Calculated properties

Formula  Symmetry  Theory  Result
Al2GaP3  Imm2, No. 44  PET-MAD-S 1.6 (machine-learned potential)  conventional cell volume 245.2 Å³; number of formula units Z 2; volume per atom 20.43 Å³
MnPt3  P63/mmc, No. 194  r²SCAN  conventional cell volume 120.4 Å³; number of atoms in the cell 8; volume per atom 15.05 Å³
Mn2GeBr6  P-31m, No. 162  LDA  conventional cell volume 229.2 Å³; number of formula units Z 1
YRhTiO5  C2/c, No. 15  r²SCAN  conventional cell volume 397.1 Å³; number of atoms in the cell 32; volume per atom 12.41 Å³
U3Mn2FeGe3  Imm2, No. 44  r²SCAN  conventional cell volume 705.2 Å³; number of atoms in the cell 36
WMo2PtN  P4/mmm, No. 123  r²SCAN  conventional cell volume 68.00 Å³; number of atoms in the cell 5; volume per atom 13.60 Å³
TiMo7  Cmmm  SevenNet-l3i5 (machine-learned potential)  conventional cell volume (16 atoms) 255.2 Å³; volume per atom 15.95 Å³
C2Cl4N3P  Cmcm  LDA  conventional cell volume 709.7 Å³; number of atoms in the cell 40
La4Ni3RuSi4  P-4m2, No. 115  r²SCAN  conventional cell volume 246.2 Å³; number of atoms in the cell 12; volume per atom 20.52 Å³
MgTiB4  Immm, No. 71  PET-MAD-S 1.6 (machine-learned potential)  conventional cell volume 107.5 Å³; number of atoms in the cell 12
LaInO3  P21/m, No. 11  PET-OMat-S (machine-learned potential)  conventional cell volume (Z = 2) 167.7 Å³
Zn4Sn4PNAs6  P1  PET-OMat-S (machine-learned potential)  conventional cell volume (Z = 1) 383.7 Å³; volume per atom 23.98 Å³